Calculated properties

| compound | space group | functional | result |
|---|---|---|---|
| BaAu4Bi | F-43m | PBEsol | Poisson's ratio (Hill) 0.380 |
| LiCo2Si | Fm-3m | HSE12s | Poisson's ratio (Hill) 0.197; polycrystalline longitudinal sound velocity 7.785 km s⁻¹; vt (polycrystal) 4.784 km s⁻¹; Debye temperature from elastic wave velocities 738.7 K |
| Y6Ga2N | Fm-3m | r2SCAN | Poisson's ratio (Hill) 0.228; polycrystalline longitudinal sound velocity 4.820 km s⁻¹; vt (polycrystal) 2.860 km s⁻¹; Debye temperature from elastic wave velocities 327.1 K |
| CrAl4 | Im-3m | vdW-DF3-opt1 | Poisson's ratio (Hill) 0.200; polycrystalline longitudinal sound velocity 7.881 km s⁻¹; vt (polycrystal) 4.827 km s⁻¹; Debye temperature from elastic wave velocities 605.0 K |
| RhPS | P2_13 | r2SCAN | Poisson's ratio (Hill) 0.226; polycrystalline longitudinal sound velocity 7.347 km s⁻¹; vt (polycrystal) 4.374 km s⁻¹; Debye temperature from elastic wave velocities 583.0 K |
| YInF6 | Fm-3m | PBEsol | Poisson's ratio (Hill) 0.330 |
| SrTiIrAl | F-43m | PBEsol | Poisson's ratio (Hill) 0.451 |